orthorhombic KMn2H7 in Cmmm, No. 65 by r2SCAN meta-GGA => volume of the unit cell 187.1 Å³, number of atoms in the cell 20, volume per atom 9.353 Å³
La5P4Sb in R-3m by GGA-PBEsol => volume of the unit cell (hexagonal axes) 837.4 Å³, number of formula units Z 3
LaPdIn in P-62m by GGA-PBE => volume of the unit cell (9 atoms) 221.1 Å³, volume per atom 24.57 Å³
hexagonal MoRuCo in P63/mmc, No. 194 by GGA-PBEsol => volume of the unit cell 76.91 Å³, number of atoms in the cell 6, volume per atom 12.82 Å³